Zr3Zn3C (space group Fd-3m); r²SCAN; α_V/3 at 1000 K: 11.2 10⁻⁶/K; α_V/3 at 1300 K: 11.4 10⁻⁶/K
Bi12GeO20 (space group I23); r²SCAN; α_V/3 at 1000 K: 17.1 10⁻⁶/K
CuFeCr4S8 (space group F-43m); r²SCAN; α_V/3 at 1000 K: 9.3 10⁻⁶/K; α_V/3 at 1300 K: 9.3 10⁻⁶/K
NbNiGe (space group Pnma); r²SCAN; α_V/3 at 100 K: 5.1 10⁻⁶/K; α_V/3 at 200 K: 7.9 10⁻⁶/K; α_V/3 at room temperature: 8.7 10⁻⁶/K; α_V/3 at 400 K: 9.0 10⁻⁶/K; α_V/3 at 500 K: 9.2 10⁻⁶/K; α_V/3 at 700 K: 9.4 10⁻⁶/K